Hf₄Os₃Au [Im3̄m], (321) slab | r2SCAN meta-GGA | surface formation energy: 2.28 J/m²